Simulation summary

## rhombohedral RbTi(CO3)2 [No. 166]
r2SCAN+rVV10 results
Young's modulus: 87 GPa

## Sc2Co2Sn [P4/mbm], no spin
r2SCAN results
Young's modulus: 115 GPa